Calculated properties

## orthorhombic Li₇Sn₂ (space group Cmmm, no. 65)
DFT-r2SCAN results
reflectance (450 nm): 48 %
reflectance (550 nm): 53 %
reflectance (633 nm): 51 %
reflectance (650 nm): 51 %

## tetragonal PdPt₄Ag (space group P4/mmm, no. 123)
DFT-r2SCAN results
reflectance (450 nm): 67 %
reflectance (550 nm): 71 %
reflectance (633 nm): 75 %
reflectance (650 nm): 76 %